{"compound": "SiSn", "space_group": "Imm2", "method": "HSE06 hybrid DFT", "calculated energy gap [eV]": 0.41}
{"compound": "Ir2Cu2Rh", "space_group": "C2/m", "method": "r2SCAN meta-GGA", "calculated energy gap [eV]": 0.00}
{"compound": "TiGeTe6", "space_group": "C2/m", "method": "GW (G0W0 from r2SCAN)", "calculated energy gap [eV]": 0.65}
{"compound": "Mg4PdTl", "space_group": "I422", "method": "HSE12s+SOC", "calculated energy gap [eV]": 0.00}